Simulation summary

crystal & symmetry & method & remark & result \\
\hline
LiFeF$_4$ & Cmmm & DFT-HSE06 & - & total spin moment 0.00 μB/formula unit \\
YHf$_2$B$_6$ & P6/mmm & DFT-r2SCAN & - & magnetic moment 0.00 μB per formula unit \\
YWB$_4$ & Cmmm & DFT-r2SCAN & - & magnetic moment per formula unit 0.00 μB \\
PdCrTeO6 & P42nm & DFT-r2SCAN & - & total spin moment per formula unit 0.76 μB \\
B2 NiMn & Pm-3m & DFT-PBE & - & net magnetic moment 4.33 μB/formula unit \\
Co$_3$Cu & P$\bar{3}$m1 & DFT-PBEsol & another spin order may be lower & magnetic moment 4.64 μB/formula unit \\
CdZnSeS & R3m & DFT-HSE06 & - & total spin moment 0.00 μB/formula unit \\
Mo2VSe6 & C2/m & rev-vdW-DF2 & - & net magnetic moment 0.34 μB per formula unit \\
NaFe$_3$H$_6$ & C2/m & DFT-r2SCAN & the magnetic order is undecided & magnetic moment per formula unit 6.44 μB \\
Zr$_2$CoNiPb$_2$ & P$\bar{4}$m2 & DFT-r2SCAN & another spin order may be lower & magnetic moment 0.93 μB per formula unit \\
Bi$_2$O$_2$Se & I4/mmm & r²SCAN+rVV10 & - & magnetic moment 0.00 μB/formula unit \\
HfZrIr$_2$Co$_2$Pb$_2$ & P$\bar{4}$m2 & DFT-HSE06 & doubtful: it relaxed to a cell whose proportions differ from the given one's by over 8%; another spin order may be lower & total spin moment 4.0 μB per formula unit \\
Ta2TiVO8 & Imm2 & revTPSS & another spin order may be lower & total spin moment 3.0 μB/formula unit \\
Fe$_2$CoPt & R3m & LDA (VWN) & another spin order may be lower & total spin moment 7.33 μB per formula unit \\
Ru$_2$SeS$_3$ & P2$_1$ & DFT-r2SCAN & - & magnetic moment per formula unit 0.00 μB \\
Ti$_2$SnO$_5$ & P2$_1$ & r²SCAN+rVV10 & - & magnetic moment 0.00 μB/formula unit \\
SrAuMnAs2 & I-4m2 & DFT-r2SCAN & another spin order may be lower & total magnetic moment 4.13 μB per formula unit \\
CsIClF & P2$_1$/m & DFT-r2SCAN & - & total spin moment 0.00 μB per formula unit \\
AlCrO$_3$ & R32 & DFT-r2SCAN & - & net magnetic moment 0.00 μB/formula unit \\
Zr$_2$Nb$_3$Al & R$\bar{3}$m & DFT-r2SCAN & - & total magnetic moment 1.0 μB/formula unit \\
Co2Cu5 & Immm & DFT-r2SCAN & another spin order may be lower & total magnetic moment 3.78 μB per formula unit \\
OsSb2 & Pnnm & r²SCAN+rVV10 & - & total spin moment per formula unit 0.00 μB \\
Fe$_2$SnSi & P$\bar{6}$m2 & WC & another spin order may be lower & magnetic moment 2.16 μB per formula unit \\
RbAuO & I4/mmm & rev-vdW-DF2 & - & total magnetic moment 0.00 μB per formula unit \\